DFT results

Cs4 Ir1 O4 in C2/m / HSE06 / calculated band gap: 2.26 eV
Pd5 Rh1 Zr2 in Pbam / r²SCAN / calculated band gap: 0.00 eV
Ge4 S1 Se4 Sn1 in R3m, (11-20) slab, 7.9-Å-thick slab / HSE06 / calculated band gap: 1.39 eV
Ga3 S2 Se1 Te3 Tl3 in P1, at 1 GPa / OFR2 / calculated band gap: 0.42 eV
nickel diphosphide in Pnnm, in the NiAs2 lattice / PBEsol / calculated band gap: 0.00 eV; vs measured: unstrained NiP2 (C2/c): optical gap 0.73 eV (298 K)
nickel perrhenate in P-3m1, +3% biaxial strain in (0001), no Poisson relaxation / HSE06 / calculated band gap: 5.11 eV
MnCoPd2Ni8 in P-1, +2.4% biaxial strain in the (001) plane / HSE06 / calculated band gap: 0.00 eV
Eu6 O12 Os1 in R-3 / r²SCAN / calculated band gap: 0.00 eV
Ba1 Co1 H6 Li1 in P312 / r²SCAN / calculated band gap: 1.87 eV
lithium aluminum hydride in I4_1/a / HSE06 / calculated band gap: 5.03 eV
K2S in Fm-3m / B3LYP / calculated band gap: 3.56 eV
Be2 Hg2 Mg1 Te5 in R3m / r²SCAN / calculated band gap: 0.94 eV